First-principles data

C16H28CuN2O10S4 (space group P-1) | r2SCAN+rVV10 | electron density of states mass: 2.8 m_e | effective density of conduction states at 300 K: 1.2e+20 per cm³ | distance to the next conduction band of its spin: 0.28 eV | distance to the conduction bottom of the other spin: 0.00 eV | hole mass: 24 m_e | hole density of states mass: 7.7 m_e
B₃N₂P (space group #44), (100) in-plane biaxial strain of -1.5% | r2SCAN | lowest optical phonon at the zone centre (negative if imaginary): 381.7 cm⁻¹ | mean lattice thermal conductivity at 300 K: 187.2 W/(m K) | mean lattice thermal conductivity at 300 K with a single isotope of each element: 211.0 W/(m K)
trigonal lithium hexafluorozirconate(101̄0) surface, terminated by LiF₂ over ZrF₂, from the bulk band edges | HSE06 | surface electron affinity: 1.45 eV
V₃Cr₁₃ (space group #38) | r2SCAN+SOC | spin magnetisation: 0.06 T
Rb₂LiSbBr₆ (space group #225) | r2SCAN+rVV10 | mean Bader basin volume (Rb): 31.2 Å³ | mean Bader basin volume (Li): 3.8 Å³ | mean Bader basin volume (Sb): 19.3 Å³ | mean Bader basin volume (Br): 39.5 Å³
TaCoIrZn (space group #216) | r2SCAN | net magnetic moment: 0.00 μB per atom
3C-gallium(III) phosphide, O atom occupying a P lattice site neighboring a S atom occupying a P lattice site | r2SCAN | lowest energy found relative to the nearest pair (charge +2, 5.45 Å apart): 0.06 eV
Au(111) on an InGaZnO₄(112̄0) substrate | r2SCAN+rVV10 (remark: this method failed a lab check: work of separation) | work of separation: 0.973 J/m²
Mg₄MnO₅ (space group #12) | r2SCAN+SOC | magnetic anisotropy constant: 0.037 MJ/m³ | magnetic anisotropy energy: 0.022 meV per magnetic atom
FeCoNiIr (space group Pmmm) | r2SCAN | magnetisation: 1.51 T | spin polarisation at Fermi level: -33 %
Se_Ge or Se_Si at the SiO₂/Si₀.₇₅Ge₀.₂₅(001) interface, 1.66 x 10^14 cm^-2 | r2SCAN (remark: another sort of site lies lower; energies inside the oxide are probably several eV too high; a lone dopant may differ; an idealized interface; this method failed its lab check) | energy relative to the main interface site (in place of Ge, in the interior of Si0.75Ge0.25): 0.72 eV | energy relative to the main interface site (in place of Si, in the interior of Si0.75Ge0.25): 0.81 eV | energy relative to the main interface site (in place of Ge, in the sixth atomic layer of Si0.75Ge0.25): 0.78 eV | energy relative to the main interface site (in place of Si, in the third atomic layer of Si0.75Ge0.25): 0.14 eV | energy relative to the main interface site (in place of Ge, in the third atomic layer of Si0.75Ge0.25): 0.00 eV | energy relative to the main interface site (in place of Si, in the second atomic layer of Si0.75Ge0.25): 0.11 eV
UFe2Ge2 (space group I4/mmm), +1% uniaxial strain along [001] | SevenNet-0 (machine-learned potential) | volume: 15.6 Å³ per atom